CsRb$_3$S$_2$ (No. 115) / DFT (r2SCAN) / crystallographic density D$_x$ 3.076 g/cm^3 / average nearest-neighbor distance ⟨d$_{NN}$⟩ 3.401 Å / unit-cell edge length a 5.573 Å / cell parameter along the c axis 7.881 Å / S-site bond length averaged over the 8 nearest neighbours 3.413 Å